DFT results

EAM (force field) predicts that W<sub>3</sub>Re (space group Pm-3n, cubic) has a cell volume V of 124.9 Å³ and a number of atoms in the cell of 8.

r²SCAN predicts that Ag<sub>3</sub>TlTiS<sub>4</sub> (space group P-43m, cubic) has a cell volume V of 233.0 Å³ and a number of formula units Z of 1.

PET-MAD-S 1.6+D3(BJ) (machine-learned potential) predicts that Ga<sub>4</sub>SiGeSe<sub>2</sub> (space group I-4, tetragonal) has a cell volume V (16 atoms) of 369.3 Å³ and a volume per atom of 23.08 Å³.

GGA-PBEsol gives LaIn2Al (space group P4/mmm) a cell volume V of 98.23 Å³, a number of atoms in the cell of 4 and a volume per atom of 24.56 Å³.

r2SCAN+D4 predicts that La<sub>4</sub>N<sub>3</sub> (space group R-3m, rhombohedral) has a cell volume V (hexagonal axes, Z = 3) of 458.0 Å³.

r²SCAN gives Li2YScGe2 (space group P-4m2) a cell volume V (Z = 1) of 133.7 Å³.

r²SCAN gives PtS (space group P42/mmc) a cell volume V of 74.70 Å³ and a number of atoms in the cell of 4.

PET-OMat-S (machine-learned potential) gives Ba<sub>5</sub>In (space group P4/mmm, tetragonal) a cell volume V (Z = 1) of 336.5 Å³ and a volume per atom of 56.08 Å³.

r2SCAN+rVV10 predicts that La2Ni2Te (space group P-6m2) has a cell volume V of 124.7 Å³, a number of formula units Z of 1 and a volume per atom of 24.93 Å³.

MACE-MPA-0 (machine-learned potential) predicts that RbAg<sub>3</sub>TeSe (space group P3m1, trigonal) has a cell volume V of 212.6 Å³ and a number of formula units Z of 1.

r²SCAN gives Ba<sub>2</sub>H<sub>3</sub>Br (space group P-3m1, trigonal) a cell volume V (6 atoms) of 130.8 Å³.

r²SCAN predicts that Fe<sub>4</sub>Co<sub>3</sub>Rh (space group R-3m, rhombohedral) has a cell volume V (hexagonal axes, Z = 3) of 287.5 Å³.

EAM (force field) predicts that MgNi<sub>2</sub> (space group Pnma, orthorhombic) has a cell volume V (12 atoms) of 183.5 Å³ and a volume per atom of 15.30 Å³.

r²SCAN gives MnRh<sub>4</sub> (space group I4/m, tetragonal) a cell volume V of 137.3 Å³ and a number of formula units Z of 2.

PET-OMAD-S (machine-learned potential) gives GeSSe (space group Cc, monoclinic) a cell volume V (12 atoms) of 301.2 Å³ and a volume per atom of 25.10 Å³.

r2SCAN+rVV10 predicts that Tm2OS2 (space group P21/c) has a cell volume V of 361.8 Å³ and a number of atoms in the cell of 20.

PET-OMat-S (machine-learned potential) gives V<sub>2</sub>Pd<sub>3</sub> (space group I4/mmm, tetragonal) a cell volume V (Z = 2) of 143.9 Å³.

GGA-PBEsol predicts that ZnLaYAl (space group F-43m) has a cell volume V of 388.7 Å³ and a number of formula units Z of 4.

PBEsol+D3(BJ) gives ordered AlSb<sub>0.2</sub>As<sub>0.8</sub> (space group R3m, rhombohedral) a cell volume V (hexagonal axes, 30 atoms) of 716.0 Å³.

HSE06+D3(BJ) gives In<sub>3</sub>TeS<sub>2</sub> (space group C2/m, monoclinic) a cell volume V (Z = 4) of 686.4 Å³.

GGA-PBEsol gives ordered Sn<sub>0.75</sub>Si<sub>0.25</sub>O<sub>2</sub> (space group Cmmm, orthorhombic) a cell volume V (24 atoms) of 263.8 Å³ and a volume per atom of 10.99 Å³.

SCAN predicts that CsGeP (space group P3m1, trigonal) has a cell volume V of 87.03 Å³ and a number of formula units Z of 1.

GGA-PBEsol gives CoIrNi2CuAl5 (space group Pm) a cell volume V (10 atoms) of 122.3 Å³.

GGA-PBEsol gives K5AgO2Te (space group P4/mmm) a cell volume V (Z = 1) of 263.2 Å³ and a volume per atom of 29.24 Å³.